DFT results

Cr₂Tl₂TeS₆ (space group C2/m) by r2SCAN meta-GGA -> VBM-referenced center of mass of the occupied Te 5s partial DOS -11.82 eV, electron occupation of the 5p subshell per tellurium atom 2.9, electron occupation of the 3p subshell per sulfur atom 4.6, VBM-referenced center of mass of the occupied S 3p partial DOS -3.48 eV
In₃TaTi₄ (space group I4/mmm) by r2SCAN meta-GGA -> ħω_p 1.81 eV, Fermi velocity v_F (rms) 2.35 ×10⁵ m/s, resistivity–mean free path product (ρλ) 36.4 ×10⁻¹⁶ Ω m², min. plasma freq. 1.51 eV, largest principal value of ω_p 1.94 eV, resistivity–mean free path product along the best axis 31.9 ×10⁻¹⁶ Ω m²
HfCrZn4 (space group F-43m) by r2SCAN meta-GGA -> saturation magnetisation μ_0M_s 0.26 T, spin polarization at the Fermi level -99 %
LaSiO (space group R-3m) by r2SCAN meta-GGA -> lattice constant a 3.968 Å, c-axis lattice parameter 26.71 Å, density ρ 5.006 g cm⁻³, average nearest-neighbor distance 2.410 Å